HSE06+SOC predicts that hole-type charge carriers in SnHgS [Cmcm] has a maximum power factor per unit relaxation time (PF/τ) at 300 K of 1.7 ×10¹⁰ W/(m K² s), a maximum power factor per unit relaxation time (PF/τ) at 600 K of 6.9 ×10¹⁰ W/(m K² s) and a maximum power factor per unit relaxation time (PF/τ) at 900 K of 15 ×10¹⁰ W/(m K² s).

HSE06+SOC predicts that hole-type charge carriers in hafnium(IV) selenide (HfSe$_{2}$) [R$\bar{3}$m] has a maximum power factor per unit relaxation time (PF/τ) at 300 K of 5.1 ×10¹⁰ W/(m K² s), a maximum power factor per unit relaxation time (PF/τ) at 600 K of 16 ×10¹⁰ W/(m K² s) and a maximum power factor per unit relaxation time (PF/τ) at 900 K of 29 ×10¹⁰ W/(m K² s).

HSE06+SOC gives n-type carriers in RhPtCuS$_{4}$ [Imma] a maximum power factor per unit relaxation time (PF/τ) at 300 K of 14 ×10¹⁰ W/(m K² s), a maximum power factor per unit relaxation time (PF/τ) at 600 K of 39 ×10¹⁰ W/(m K² s) and a maximum power factor per unit relaxation time (PF/τ) at 900 K of 67 ×10¹⁰ W/(m K² s).

HSE06+SOC gives electrons in Na2PtO3 [Fddd] a maximum power factor per unit relaxation time (PF/τ) at 300 K of 11 ×10¹⁰ W/(m K² s), a maximum power factor per unit relaxation time (PF/τ) at 600 K of 21 ×10¹⁰ W/(m K² s) and a maximum power factor per unit relaxation time (PF/τ) at 900 K of 24 ×10¹⁰ W/(m K² s).

r2SCAN+SOC predicts that n-type carriers in InCaF$_{5}$ [C2/c] has a maximum power factor per unit relaxation time (PF/τ) at 300 K of 3.3 ×10¹⁰ W/(m K² s), a maximum power factor per unit relaxation time (PF/τ) at 600 K of 9.1 ×10¹⁰ W/(m K² s) and a maximum power factor per unit relaxation time (PF/τ) at 900 K of 16 ×10¹⁰ W/(m K² s).

r2SCAN+SOC predicts that hole-type charge carriers in antifluorite dilithium telluride has a maximum power factor per unit relaxation time (PF/τ) at 300 K of 7.6 ×10¹⁰ W/(m K² s), a maximum power factor per unit relaxation time (PF/τ) at 600 K of 22 ×10¹⁰ W/(m K² s) and a maximum power factor per unit relaxation time (PF/τ) at 900 K of 44 ×10¹⁰ W/(m K² s).

r2SCAN+SOC predicts that hole-type charge carriers in InSiTe$_{3}$ [P$\bar{3}$1m] (remark: The undoped crystal's own electrons and holes change the coefficient by 10 μV/K or more up to 10¹⁸ per cm³ at 600 K and up to 10¹⁹ at 900 K, and the second set's often at heavier doping and lower temperature too. Those values, of which some even have their sign reversed, hang on the gap, and on giving electrons and holes the same relaxation time. r2SCAN usually makes a gap too narrow. HSE06 gives these bands a gap of 0.81 eV) has a maximum S²σ/τ at 300 K for abs(S) ≥ 100 μV/K of 9.9 ×10¹⁰ W/(m K² s).

HSE06+SOC gives n-type carriers in silver(I) sulfite (Ag$_{2}$SO$_{3}$) [P2$_{1}$/c] a maximum power factor per unit relaxation time (PF/τ) at 300 K of 14 ×10¹⁰ W/(m K² s), a maximum power factor per unit relaxation time (PF/τ) at 600 K of 25 ×10¹⁰ W/(m K² s) and a maximum power factor per unit relaxation time (PF/τ) at 900 K of 31 ×10¹⁰ W/(m K² s).

HSE06+SOC predicts that n-type carriers in ScB$_{3}$O$_{6}$ [C2] has a maximum power factor per unit relaxation time (PF/τ) at 300 K of 8.5 ×10¹⁰ W/(m K² s), a maximum power factor per unit relaxation time (PF/τ) at 600 K of 15 ×10¹⁰ W/(m K² s) and a maximum power factor per unit relaxation time (PF/τ) at 900 K of 20 ×10¹⁰ W/(m K² s).

r2SCAN+SOC gives hole-type charge carriers in CuScGe [P$\bar{6}$2m] (remark: The undoped crystal's own electrons and holes change the coefficient by 10 μV/K or more up to 10²¹ per cm³ at 300 K, up to 10²¹ at 600 K and up to 10²¹ at 900 K, and the second set's often at heavier doping and lower temperature too. Those values, of which some even have their sign reversed, hang on the overlap, and on giving electrons and holes the same relaxation time. r2SCAN can close a real gap. HSE06 gives these bands no gap) a maximum power factor per unit relaxation time (PF/τ) at 600 K of 0.33 ×10¹⁰ W/(m K² s) and a maximum power factor per unit relaxation time (PF/τ) at 900 K of 2.9 ×10¹⁰ W/(m K² s).

HSE06+SOC gives n-type carriers in SnBi$_{2}$Se$_{4}$ [R$\bar{3}$m] a maximum S²σ/τ at 900 K for abs(S) ≥ 100 μV/K of 8.2 ×10¹⁰ W/(m K² s).

HSE06+SOC gives holes in CsH2PO4 [P21] (remark: The holes are so heavy that they may hop rather than move in bands, which the calculation assumes) a maximum power factor per unit relaxation time (PF/τ) at 300 K of 8.1 ×10¹⁰ W/(m K² s), a maximum power factor per unit relaxation time (PF/τ) at 600 K of 10 ×10¹⁰ W/(m K² s) and a maximum power factor per unit relaxation time (PF/τ) at 900 K of 9.3 ×10¹⁰ W/(m K² s).